Calculated properties

We ran DFT (LDA) on tetragonal Hf4Ge4Se3S (space group I4mm) and found that its cell volume (24 atoms) is 420.8 Å³ and its volume per atom is 17.54 Å³. We ran r²SCAN+rVV10 on monoclinic Na2CeGeSe4 (space group P2/m) and found that its cell volume (8 atoms) is 200.1 Å³. We ran DFT-PBEsol on tetragonal Sr2AlTaO6 (strontium aluminum tantalum oxide) (space group I4/m) and found that its cell volume is 235.3 Å³ and its number of formula units Z is 2. When orthorhombic intermetallic Ba4Zn2AgAl (space group Pmm2) is calculated with DFT-r2SCAN, the cell volume is 287.4 Å³, the number of atoms in the cell is 8 and the volume per atom is 35.92 Å³. We ran PET-MAD-S 1.6 (machine-learned potential) on monoclinic Na5InF8 (sodium indium fluoride) (space group C2/m) and found that its cell volume is 410.9 Å³ and its number of atoms in the cell is 28. We ran DFT-HSE06 on CoNi2Ga (space group P4/mmm) (remark: doubtful) and found that its cell volume is 46.88 Å³ and its number of atoms in the cell is 4. When trigonal Mg2ZnI6 (magnesium zinc iodide) (space group P-31m) is calculated with r²SCAN+rVV10, the cell volume (Z = 1) is 302.5 Å³ and the volume per atom is 33.61 Å³. We ran DFT (LDA) on NaI (space group Fm-3m) and found that its cell volume (Z = 4) is 245.7 Å³ and its volume per atom is 30.71 Å³.